DFT results

compound  symmetry  method  MLIP-predicted lowest ω_opt(Γ) (< 0 if imaginary) [cm-1]  MLIP highest zone-center phonon frequency without the non-analytical correction [cm-1]  lowest vibrational wavenumber among modes that double the unit cell (machine-learned force field, negative when imaginary) [cm-1]  imaginary soft-mode frequency from an ML potential (most negative value, 0 if none) [cm-1]  MLIP maximum phonon frequency [cm-1]  average vibrational frequency calculated with a machine-learned force field [cm-1]
AlZr3N5  C2/m  PET-MAD, harmonic, on a structure that the potential relaxed and DFT didn't  82  823  48  0  833  398
Ag3 In1 Zn1  P213, No. 198  a learned potential, harmonic, on a structure that the potential relaxed and DFT didn't  49  198  35  0  199  108
Ba1 P2 Ti1  P4/nmm, No. 129  PET-MAD, harmonic, on a structure that the potential relaxed and DFT didn't  60  454  34  0  454  201
N4 Si1 Sr2 Zn2  C2/c, No. 15  PET-MAD, harmonic, on a structure that the potential relaxed and DFT didn't  63  887  42  0  899  340